DFT results

Compound	Symmetry	Functional	Real relative permittivity (n² − k²) at 633 nm	Dielectric loss factor ε″ at 633 nm wavelength
Tm2Ni3Si5	Ibam	r2SCAN	3.9	17
Ba2Pt2Sb	C2/c	r2SCAN+rVV10	3.3	17
PdSiTe4	Cmc2_1	r2SCAN+rVV10	4.1	28
ScNbZn4	F-43m	r2SCAN	4.4	19
TiRhPtZn	F-43m	r2SCAN	6.4	18
Ti5Ru4Pd	P4/mmm	r2SCAN	16	29
LaY2P3	Immm	r2SCAN	8.2	9.3
Y2Ni4IrAs3	P-4m2	r2SCAN	-0.26	16
Ba2MgIr4Si4	Cmcm	r2SCAN	4.6	15
CeEuP2	R-3m	r2SCAN+rVV10	8.2	15
Pd3In7	Im-3m	r2SCAN	-12	30
Y3Ir2Au	P4/mmm	r2SCAN	-6.7	9.8
Sr2RhGa2	C2/m	r2SCAN	-5.9	14
SrScPt2Zn	I-4m2	r2SCAN	-0.66	11
Ag8ZnAl2	C2/m	r2SCAN	-14	8.6
perovskite CaPdH3	Pm-3m	r2SCAN	-2.5	1.4